DFT results

## TiTaN$_{2}$ in No. 166
PBE results
cell volume V (hexagonal axes, Z = 3): 122.4 Å³
volume per atom: 10.20 Å³

## Hf2SrBaO6 in Fm-3m
SevenNet-l3i5 (machine-learned potential) results
cell volume V: 581.1 Å³
number of formula units Z: 4

## orthorhombic CaTiO3 in Pnma
rigid-ion Morse (force field) results
cell volume V: 224.7 Å³
number of atoms in the cell: 20
volume per atom: 11.23 Å³

## V$_{3}$In in No. 223
PBEsol results
cell volume V (8 atoms): 118.0 Å³
volume per atom: 14.75 Å³